Calculations on Sc₂SnSe₄ (space group Cmcm, orthorhombic) with DFT (r2SCAN) yield a Sc–Se nearest-neighbor distance of 2.66 Å and a Sn–Se nearest-neighbor distance of 2.78 Å.

Calculations on ordered Y₂CTe₀.₅S₀.₅ (space group P6̄m2, hexagonal) with DFT (r2SCAN) yield an Y–C nearest-neighbor distance of 2.54 Å, an Y–S nearest-neighbor distance of 2.87 Å and an Y–Te nearest-neighbor distance of 3.11 Å.